Simulation summary

We ran DFT-r2SCAN on the (11-20) surface of alpha-AlF3 and found that its surface energy is 1.1 J/m2.
We ran DFT-HSE06 on a copper vacancy in LaCuOS (space group P4/nmm) and found that its transition level above valence band (0/-1) is 0.04 eV and its transition level below conduction band (0/-1) is 2.85 eV.
When the (10-10) surface of Ga2AlAs3 (space group P31m) (t_film = 6.0 Å) is calculated with DFT-r2SCAN, the surface ionization energy is 5.6 eV.
We ran DFT-HSE06 on C3H9Br2ITe (space group C2/c) and found that its calculated smallest direct gap is 3.324 eV.